Within HSE06+SOC, valence-band holes in SrBiO₂Cl (space group #63) is found to have a thermopower S with 1e+18 carriers/cm³ at 900 K of 765 μV/K, a thermopower S with 1e+19 carriers/cm³ at 900 K of 567 μV/K, a thermopower S with 1e+20 carriers/cm³ at 900 K of 368 μV/K and a thermopower S with 1e+21 carriers/cm³ at 900 K of 167 μV/K.
Aurivillius-phase Bi₂W₂O₉ (space group #60) was studied in r²SCAN, where its band gap pressure coefficient equals -59.1 meV/GPa, its calculated band gap volume deformation potential equals 4.03 eV, its calculated dE_g^dir/d ln V equals 3.57 eV and its modulus of hydrostatic compression equals 68.2 GPa.
Within HSE, TaTiVN3 (space group P-6) (remark: doubtful: it includes the strain energy of another functional's geometry) is found to have a ΔHf of -1.27 eV atom⁻¹.
SrPb3Sn2Se6 (space group C2/m) was studied in r²SCAN+rVV10, where its mean atomic volume equals 28.6 Å3/atom.
Valence-band holes in AgZnGaS₃ (space group #8) was studied in HSE06+SOC, where its thermopower S with 1e+18 carriers/cm³ at room temperature equals 597 μV/K, its thermopower S with 1e+19 carriers/cm³ at room temperature equals 399 μV/K, its thermopower S with 1e+20 carriers/cm³ at room temperature equals 206 μV/K and its thermopower S with 1e+21 carriers/cm³ at room temperature equals 46 μV/K.
Y4NiSe2S (space group P2/m) was studied in r²SCAN (remark: metallic, and in good metals electrons carry most of the heat), where its bulk/shear modulus ratio equals 1.76, its speed of sound (longitudinal) equals 4.94 km s⁻¹, its shear wave velocity equals 2.81 km s⁻¹, its average elastic wave velocity vm equals 3.12 km s⁻¹, its Debye temperature θD equals 327 K and its κ_min equals 0.73 W m⁻¹ K⁻¹.
Within r²SCAN, La2Cu3InAl4 (space group P-4m2) is found to have a number of 5d electrons per lanthanum atom in filled states of 2.3, a centroid of the occupied La 5d PDOS (EF = 0) of -2.00 eV, a number of 4f electrons per lanthanum atom in filled states of 0.1, a centroid of the occupied La 4f PDOS (EF = 0) of -1.64 eV, a number of 3d electrons per copper atom in filled states of 9.7 and a centroid of the occupied Cu 3d PDOS (EF = 0) of -3.27 eV.
Within r²SCAN, La5AuAl19 (space group I4mm) is found to have a spectral extent of optical hyperbolicity of 0.00 eV and a mean ε2 over 800–2500 nm (interband only, no Drude term) of 48.
Within r²SCAN+rVV10, CuAu-ordered copper aluminum diselenide (remark: doubtful) is found to have a lowest optical phonon frequency at Γ (imaginary shown as negative) of 49.71 cm⁻¹.
Within r²SCAN+rVV10, C9H10F6O5 (space group P21) is found to have a distance to the convex hull of 244 meV/atom, an atomization energy per atom of 4.61 eV atom⁻¹ and a calculated density of 1.80 g/cm³.
Within r²SCAN+U shifted to the HSE06 gap, NaCoGaF₆ (space group #163) is found to have an energy at which direct absorption first reaches 1 per micrometre of 7.56 eV, a calculated absorption onset energy minus bandgap of 2.46 eV, an energy at which direct absorption first reaches 10 per micrometre of 8.67 eV, a direct optical absorption coefficient α at λ = 589 nm of 0.00 per μm and a theoretical maximum power conversion efficiency of a 0.5 μm thick solar cell from direct absorption of 0.0 %.
ScRh4CuAl2 (space group P4/mmm) was studied in r²SCAN, where its maximum ρλ over the transport axes equals 17.6 ×10⁻¹⁶ Ω m².
Within PET-OMAD-S (machine-learned potential), Sc₃MoRu₂ (space group #123) is found to have a GH of 42.14 GPa, a VRH-averaged elastic modulus E of 114.1 GPa, a C11 of 199.4 GPa, a C12 of 109.3 GPa, a C13 of 98.31 GPa and a C33 of 168.4 GPa.
Within r²SCAN, Ca₈Pt₂In (space group #12) is found to have a zz component of the In electric-field-gradient tensor in its principal axis system of 1.13 ×10²¹ V/m², a (Vxx − Vyy)/Vzz at the In site of 0.50, an In quadrupolar coupling magnitude of 21.1 MHz and an In NQR frequency ν_NQR (highest line) of 3.44 MHz.
Within r²SCAN, ZnAlBO₄ (space group #82) is found to have a mean atomic volume of 10.1 Å3/atom.
the InPSb (Sb fraction 0.8125)/Zn₀.₀₆₂₅Cd₀.₅₆₂₅Mg₀.₃₇₅Te interface (substrate: MgTe(110)) was studied in HSE06+SOC (remark: a layer has next to no gap; this method failed a lab check: barrier for electrons), where its barrier height for electrons going from InP₀.₁₈₇₅Sb₀.₈₁₂₅ to Zn₀.₀₆₂₅Cd₀.₅₆₂₅Mg₀.₃₇₅Te equals 0.971 eV.
Sc₃Mn₄Ge₄ (space group #71) was studied in r²SCAN, where its elastic modulus c44 equals 48.3 GPa, its elastic modulus c55 equals 57.2 GPa and its elastic modulus c66 equals 79.0 GPa.
ZrNbSn (space group #139) was studied in r²SCAN, where its N(EF) with SOC equals 0.51 per eV per atom.
L21 Ni₂MnGa was studied in r²SCAN, where its maximum local magnetic moment equals 3.65 μ_B, its magnetisation μ0M equals 1.15 T, its Fermi-level spin polarization magnitude equals 57 % and its lowest energy among non-FM spin configurations, referenced to FM equals 40 meV per magnetic atom. Experiment gives it an ordered moment of 3.86 μB (L2_1, for Mn) and a saturation magnetisation of 0.603 T (Heusler, 290 K).
CrFe₂Zn (space group #35) was studied in r²SCAN, where its Im ε_inter at ħω = 3 eV equals 18 and its Im ε_inter at ħω = 5 eV equals 7.5.
Within HSE, BaLa₂Ni (space group #160) is found to have a mean atomic volume of 39.2 Å3/atom.
Within HSE, hexagonal sodium bismuthide(101̄0) (space group #194) (top layer a half layer of Na, then Na₂Bi, from the bulk band edges) is found to have a conduction band minimum below the vacuum level of 2.70 eV.
Within r²SCAN, Ac₂O₂Te (space group #139) is found to have a distance to the convex hull of 0.0 meV/atom, an atomization energy per atom of 6.28 eV atom⁻¹, a calculated density of 8.24 g/cm³ and a formation energy E_f calculated with spin–orbit coupling (SOC) of -3.278 eV atom⁻¹.
Within r²SCAN, SrAlP (space group #62) is found to have a volume-normalized absorption cross section of a small nanosphere in water (400–700 nm) of 9.3 μm²/μm³ and a volume-normalized absorption cross section of a small nanosphere in water (700–1350 nm) of 4.4 μm²/μm³.
Within r²SCAN, La₂MgH₈ (space group #71) is found to have a number of 5d electrons per lanthanum atom in filled states of 2.0, an occupied La 5d band centre relative to the VBM of -2.84 eV, a number of 4f electrons per lanthanum atom in filled states of 0.2, an occupied La 4f band centre relative to the VBM of -1.59 eV, a number of 1s electrons per hydrogen atom in filled states of 1.2 and an occupied H 1s band centre relative to the VBM of -2.68 eV.
Within r²SCAN, La₃Au₂Ge₂ (space group #12) is found to have a mean atomic volume of 26.4 Å3/atom.
Within r²SCAN with HSE06 band edges, arsenic-site germanium in Ti₂Rh₂SbAs (space group #6) (site 1a at 0.25 0 0.24) is found to have an ε(0/-) − Ev of 0.02 eV and an Ec − ε(0/-) of 1.48 eV.
Within r²SCAN+D3(BJ)-ATM, In₃AlP₃As (space group #25) is found to have a ΔHf of -0.43 eV atom⁻¹.
Within r²SCAN, Ag₂BiScS₄ (space group #10) is found to have an electron effective mass mn* (density of states) of 0.43 m_0, a NC (300 K) of 7.2e+18 per cm³, a spacing of the two lowest CBs of 0.17 eV, a hole effective mass mh* of 0.27 m_0, an effective hole mass for density of states calculations of 0.38 m_0 and a 300 K effective density of valence-band states NV of 5.8e+18 per cm³.
Be₂Mg₂SeTe₃ (space group #160) was studied in DD-RSH-CAM, where its calculated Eg (direct) equals 3.499 eV.
BiInGa₂S₆ (space group #15) was studied in r²SCAN shifted to the HSE06 gap, where its refractive index in the long-wavelength limit equals 2.71, its high-frequency relative permittivity equals 7.32, its refractive index at 589 nm equals 2.98, its static electronic birefringence equals 0.072, its Δn(589 nm) equals 0.083 and its energy at which direct absorption first reaches 1 per micrometre equals 2.61 eV.
Ta₄ZnSnC₂ (space group #187) was studied in GGA-PBEsol, where its mean atomic volume equals 14.7 Å3/atom.